Computed values

formula & space group & case & theory & remark & result \\
\hline
rhombohedral USr₃S₆ & R3̄c, #167 & at T = 300 K & r2SCAN+rVV10 & - & cubic forces at classical thermal displacements percent of harmonic 17; four phonon percent of heat carrying phonons scattering 7; tunnelling percent of conductivity 14 \\
monoclinic AlGaAgLiO₄ & Pc, #7 & - & DFT-HSE06 & - & computed band gap 2.69 eV \\
suredaite (SnPbS₃) & - & neutral V_Pb center, Pb-rich chemical potentials & r2SCAN+rVV10 & - & change of net moment 0.0 μB \\
YVMnGe2 & I-4m2 & - & r2SCAN+SOC & - & magnetic anisotropy constant 0.42 MJ/m³; magnetic anisotropy energy 0.12 meV per magnetic atom; spin magnetisation 0.11 T \\
rhombohedral CdHgTeSe & R3m, #160 & - & r2SCAN+SOC & The undoped crystal's own electrons and holes change the coefficient by 10 μV/K or more up to 10¹⁹ per cm³ at 300 K, up to 10¹⁹ at 600 K and up to 10²⁰ at 900 K, and the second set's often at heavier doping and lower temperature too. Those values, of which some even have their sign reversed, hang on the overlap, and on giving electrons and holes the same relaxation time. r2SCAN can close a real gap. HSE06 gives these bands a gap of 0.10 eV & undoped carriers of each sign (300 K) 1.2e+18 per cm³; undoped carriers of each sign (600 K) 4.6e+18 per cm³; undoped carriers of each sign (900 K) 1e+19 per cm³ \\
NiSnF6 & R-3 & - & r2SCAN+U & - & bulk modulus 30 GPa \\
alpha-Si3N4 & P31c & K on Si's site, site 6c at 0.08 0.51 0 & DD-RSH-CAM & - & transition level above valence band (0/-1) 2.05 eV; transition level below conduction band (0/-1) 5.24 eV; transition level above valence band (-1/-2) 4.09 eV; transition level below conduction band (-1/-2) 3.20 eV; transition level above valence band (-2/-3) 4.23 eV; transition level below conduction band (-2/-3) 3.07 eV \\
Sr4SBr6 & P42/nmc & - & r2SCAN+rVV10 & - & electrons per atom (filled shells, S 3p) 5.5; band centre from the valence band top (filled shells, S 3p) -0.12 eV; electrons per atom (filled shells, Br 4p) 5.8; band centre from the valence band top (filled shells, Br 4p) -1.73 eV \\